{"compound": "SrIr2In8", "space_group": "Pbam", "method": "r²SCAN", "E_hull [meV atom⁻¹]": 0.0, "cohesive energy per atom [eV per atom]": 3.58, "N(EF) [per eV per atom]": 0.18, "bare Sommerfeld coefficient [mJ/(mol K²)]": 4.7, "volumetric mass density [g cm⁻³]": 9.21, "formation energy with SOC [eV per atom]": -0.374}
{"compound": "tetragonal LaCoGa₅", "space_group": "P4/mmm", "method": "PBEsol+DMFT", "Sommerfeld constant [mJ/(mol K²)]": 5.929}
{"compound": "Y3NpPu2N6", "space_group": "C2/m", "method": "r²SCAN", "cohesive energy per atom [eV per atom]": 6.09, "N(EF) [per eV per atom]": 0.20, "bare Sommerfeld coefficient [mJ/(mol K²)]": 5.6, "volumetric mass density [g cm⁻³]": 9.96, "formation energy with SOC [eV per atom]": -1.776}
{"compound": "monoclinic SrGaC", "space_group": "C2/m", "method": "r²SCAN", "E_hull [meV atom⁻¹]": 37, "cohesive energy per atom [eV per atom]": 4.43, "N(EF) [per eV per atom]": 0.24, "bare Sommerfeld coefficient [mJ/(mol K²)]": 1.68, "volumetric mass density [g cm⁻³]": 4.21}
{"compound": "hexagonal Na₆MnSe₄", "space_group": "P6₃mc", "method": "r2SCAN+rVV10", "phonon entropy Sph(50 K) [J/(mol K)]": 55, "phonon entropy Sph(100 K) [J/(mol K)]": 158, "phonon entropy Sph(200 K) [J/(mol K)]": 316, "phonon entropy Sph(298 K) [J/(mol K)]": 418, "phonon entropy Sph(600 K) [J/(mol K)]": 605, "phonon entropy Sph(1000 K) [J/(mol K)]": 745}
{"compound": "triclinic ZnMo₂O₇", "space_group": "P1", "system": "temperature: 300", "method": "self-consistent phonons (a learned potential corrected by r2SCAN, on DFT's structure as the potential relaxed it when warm)", "SCPH lattice vibrational free energy at 300 K (r2SCAN-corrected machine-learned force field) [meV atom⁻¹]": 43.6, "SCPH vibrational entropy S_vib at 300 K (r2SCAN-corrected potential) [J/(mol K)]": 197, "dynamical stabilization temperature (SCPH, r2SCAN-corrected potential) [K]": 0.0, "lattice anharmonicity σ at 300 K (SCPH with an r²SCAN-corrected force field, zero-point effects omitted)": 0.23}
{"compound": "double perovskite Sr₂GdSbO₆", "method": "r²SCAN", "isochoric molar heat capacity at 50 K [J/(mol K)]": 42, "isochoric molar heat capacity at 100 K [J/(mol K)]": 101, "isochoric molar heat capacity at 200 K [J/(mol K)]": 170, "isochoric molar heat capacity at 298 K [J/(mol K)]": 203, "isochoric molar heat capacity at 600 K [J/(mol K)]": 235, "isochoric molar heat capacity at 1000 K [J/(mol K)]": 244}
{"compound": "Nb3Hf2VGeSi2", "space_group": "Amm2", "method": "PBEsol+DMFT", "Sommerfeld constant [mJ/(mol K²)]": 15.903}
{"compound": "tetragonal LaCoRhSn₂", "space_group": "P4/nmm", "method": "r²SCAN", "E_hull [meV atom⁻¹]": 124, "cohesive energy per atom [eV per atom]": 4.68, "N(EF) [per eV per atom]": 0.52, "bare Sommerfeld coefficient [mJ/(mol K²)]": 6.10, "volumetric mass density [g cm⁻³]": 8.48, "formation energy with SOC [eV per atom]": -0.551}
{"compound": "fluorite-type AuGa₂", "method": "r2SCAN, harmonic", "DFT (r2SCAN) vibrational entropy at T = 298 K [J/(mol K)]": 126.9, "highest optical phonon frequency at the Gamma point calculated with r2SCAN without LO/TO splitting [cm⁻¹]": 149, "largest imaginary phonon frequency (r2SCAN, given as negative, 0 if none) [cm⁻¹]": 0, "lowest zone-centre optical mode frequency calculated with r2SCAN (negative if imaginary) [cm⁻¹]": 136, "average phonon frequency (r2SCAN) [cm⁻¹]": 118, "vibrational zero-point energy at the r²SCAN level [meV atom⁻¹]": 22.0}
{"compound": "orthorhombic TaTiC₂", "space_group": "Pmmn", "method": "r²SCAN", "lowest optical-branch frequency at the BZ center (negative for an imaginary mode) [cm⁻¹]": 116.0, "coefficient of linear expansion at 300 K averaged over the three principal axes [10⁻⁶/K]": 5.589, "mean Gruneisen parameter ⟨γ⟩ (300 K)": 1.782, "heat capacity at constant pressure (300 K) [J/(mol K)]": 72.80, "standard entropy at 298.15 K [J/(mol K)]": 66.84}
{"compound": "tetragonal WNi₂Au", "space_group": "P4/mmm", "method": "PBEsol+DMFT", "Sommerfeld constant [mJ/(mol K²)]": 6.344}